We ran WC on rhombohedral ordered Ga0.625Al0.375As [R3m, No. 160] (R3m-type order, 12% pairs of dissimilar atoms) (remark: doubtful: it includes the strain energy of another functional's geometry) and found that its energy measured from that of the R3m ordering with an unlike-pair fraction of 38% is -0.691 meV atom⁻¹.